{"compound": "In2GaFeTe6", "space_group": "P-6m2", "method": "DFT (PBEsol)", "remark": "another spin order may be lower", "net magnetic moment [μB per formula unit]": 2.69}
{"compound": "Ti2MoAu", "space_group": "P4/mmm", "method": "r2SCAN meta-GGA", "net magnetic moment [μB per formula unit]": 0.00}
{"compound": "Zn(NH2)2", "space_group": "#122", "method": "DFT (PBE)", "net magnetic moment [μB per formula unit]": 0.00}
{"compound": "Ta5Fe", "space_group": "#12", "method": "DFT (PBEsol)", "net magnetic moment [μB per formula unit]": 0.12}